- Ba2CmSbO6 [R-3]: DFT (r2SCAN) hole effective mass in the ab plane 1.8 m_e, hole effective mass along [001] 1.4 m_e
- Rb2Na2ZrTe4 [No. 21]: r2SCAN+rVV10 magnitude of the Zr quadrupole coupling constant 9.34 MHz, highest Zr NQR frequency 2.79 MHz, electric field gradient V_zz at Te -3.48 ×10²¹ V/m², EFG asymmetry parameter η at the Te site 0.87
- YW2Si2 [No. 139]: DFT (r2SCAN) CIELAB lightness L* 77, a* value -4, CIE b* 1, C* value in CIELAB color space 4
- barium digermanide [No. 164]: DFT (r2SCAN) magnetic moment 0.0 μB/atom
- CaMo2O7 [No. 4]: DFT (r2SCAN) bulk modulus B_0 23 GPa
- Y4SiTe2Se [P2/m]: r2SCAN+rVV10 shear modulus of elasticity 44.4 GPa, Young's modulus (Y) 110 GPa, ν 0.24, density ρ 5.58 g/cc, bulk modulus −V(∂P/∂V) 70.8 GPa, universal anisotropy factor A_U 1.0
- V2WSe6 [C2/m]: r2SCAN+rVV10 elastic stiffness constant C11 50.9 GPa, elastic stiffness constant C12 14.1 GPa, elastic stiffness constant C13 37.6 GPa, elastic stiffness constant C22 140 GPa, elastic stiffness constant C23 11.8 GPa, elastic stiffness constant C33 70.1 GPa
- Tl16Hg7MoTe16 [No. 8]: r2SCAN+rVV10 maximum magnetic moment on an individual atom 2.52 μ_B, μ_0M 0.00 T, energy of the lowest non-ferromagnetic order relative to the ferromagnetic state -9 meV per magnetic atom
- Ti4WIr3 [No. 229]: DFT (r2SCAN) (remark: the magnetic order is undecided) magnetic moment 0.0 μB/atom
- LiBaGaP2(100) surface [No. 12], film thickness 10.8 Å: hybrid DFT (HSE06) theoretical smallest valence-to-conduction band gap at the same k-point 1.221 eV
- Ni12Zn3Al [P4/mmm]: DFT (r2SCAN) μ_0M 0.35 T, Fermi-level spin polarization -60 %
- La3MnGaS7 [No. 173]: DFT (r2SCAN) n(La 5d) per atom summed over filled states 1.7, n(La 4f) per atom summed over filled states 0.2, occupied La 4f band center relative to the valence band maximum -1.81 eV, n(Mn 3d) per atom summed over filled states 5.3, occupied Mn 3d band center relative to the valence band maximum -2.60 eV, n(Ga 4s) per atom summed over filled states 0.9
- C3H16N2O8P2 [No. 15]: r2SCAN+rVV10 n(C 2p) per atom summed over filled states 3.0, occupied C 2p band center relative to the valence band maximum -4.21 eV, n(H 1s) per atom summed over filled states 0.5, occupied H 1s band center relative to the valence band maximum -5.73 eV, n(P 3p) per atom summed over filled states 1.1, occupied P 3p band center relative to the valence band maximum -4.96 eV
- Rb2SOF4 [Cmcm]: DFT (r2SCAN) (remark: elastically unstable) density ρ 3.51 g/cc
- rubidium lead bromide [No. 62]: DFT (r2SCAN) volume 36 Å³ per atom
- CaTe2O5 [P21/c]: r2SCAN+D4 formation enthalpy -1.8 eV/atom
- gallium nitride channel with an amorphous Nb0.6Be0.4O1.63N0.18 dielectric: r2SCAN with hybrid band edges (remark: a learned potential made the glass; this method failed a lab check: barrier for electrons) conduction band discontinuity (Nb0.6Be0.4O1.63N0.18 relative to GaN) 0.802 eV
- RbLiCuBr4 [No. 2]: r2SCAN+rVV10 shifted to the HSE06 gap theoretical onset energy in excess of the band gap E_g 0.04 eV, energy at which direct absorption first reaches 10 per micrometre 2.21 eV, direct-transition absorption coefficient α(589 nm) 0.00 per μm, ideal solar cell efficiency for a 0.5 μm thick absorber with direct absorption only 19.9 %
- cubic scandium oxide, F_O center: DD-RSH-CAM ZPL for capture of a valence-band hole (initial charge state 0) 6.39 eV, Franck–Condon relaxation energy on hole trapping by the 0 charge state 1.31 eV, average phonon energy for hole capture in charge state 0 63 meV, Huang–Rhys factor S (lower bound, hole capture, q = 0) 20.8, ΔE_b (classical, nonradiative hole capture, q = 0) 4.94 eV, emission maximum assuming radiative hole capture by a center of charge 0 5.08 eV
- Cr2MoO8 [No. 35]: r2SCAN+U+rVV10 hole effective mass along the a axis 4.4 m_e, hole effective mass along [001] 26 m_e
- F-43m cadmium selenide (110)/I-42d cadmium silicon arsenide (101) heterostructure: r2SCAN+rVV10 with HSE06 band edges valence band step from CdSiAs2 to CdSe -0.49 eV, conduction band step from CdSiAs2 to CdSe -0.55 eV
- LaPtAuSn2 [No. 129]: DFT (r2SCAN) partial DOS of La 5d states at E_F per eV and La atom 0.53, partial DOS of La 4f states at E_F per eV and La atom 0.12, partial DOS of Pt 5d states at E_F per eV and Pt atom 0.16, partial DOS of Au 5d states at E_F per eV and Au atom 0.077, partial DOS of Sn 5s states at E_F per eV and Sn atom 0.039, partial DOS of Sn 5p states at E_F per eV and Sn atom 0.29
- magnesium germanium phosphide(116) surface [No. 122]: r2SCAN+rVV10 surface energy σ 1.0 J/m^2
- Pt7Zn3 [No. 12]: DFT (r2SCAN) ε″ (interband, 3 eV) 15, ε″ (interband, 5 eV) 5.5
- bixbyite In2O3 [Ia-3], Zr on In's site next to a vacancy of In: hybrid DFT (HSE06) (remark: the host may rearrange around Zr_In–v_In(+1)) net magnetic moment of the defect with charge +1 1 μ_B
- Y2Ni4GaSn3 [No. 115]: DFT (r2SCAN) σ_abs/V for a small spherical nanoparticle in water at λ = 400–700 nm 21 μm²/μm³, σ_abs/V for a small spherical nanoparticle in water at λ = 700–1350 nm 7.6 μm²/μm³
- LaScAgGa [No. 216], neutral Sc_La center, supercell size: 32 atoms, reference: pure elements: rMS-RPBEl (remark: doubtful: it includes the strain energy of another functional's geometry) formation energy -0.2 eV
- HfPbSi2CGe3 [No. 8]: DFT (r2SCAN) softest optical mode frequency at q = 0 (negative if unstable) 41.05 cm⁻¹
- Zr3Ti2Ga3 [No. 193]: DFT (r2SCAN) (remark: metallic, and in good metals electrons carry most of the heat) Pugh's ratio B/G 1.56, longitudinal elastic wave velocity (v_l) 5.84 km s⁻¹, S-wave velocity V_S 3.44 km s⁻¹, average speed of sound 3.81 km s⁻¹, Debye temp. 427 K, minimal lattice thermal conductivity (k_min) 1.0 W/m-K
- BaCu2Ge2 [No. 139]: DFT (r2SCAN) ε′(633 nm) 3.3, imaginary part of the dielectric function at 633 nm 16
- 4H-SiC channel with an amorphous Si0.9Ti0.1O1.22N0.52 dielectric: r2SCAN with hybrid band edges (remark: a learned potential made the glass) valence band discontinuity (hole barrier) 1.331 eV
- RbCrUO6 [No. 14]: r2SCAN+U (remark: without scattering by spins) r2SCAN+U phonon thermal conductivity in the a direction at 300 K from Boltzmann transport theory 0.41 W/m-K, b-axis κ_L at 300 K from the phonon BTE with r2SCAN+U 0.93 W/m-K, κ_ph ∥ c (300 K, BTE, r2SCAN with Hubbard U) 0.93 W/m-K, largest eigenvalue of κ_lat (r2SCAN+U, phonon BTE, T = 300 K) 0.93 W/m-K, r2SCAN+U BTE mean phonon thermal conductivity at 300 K neglecting phonon-isotope scattering 0.75 W/m-K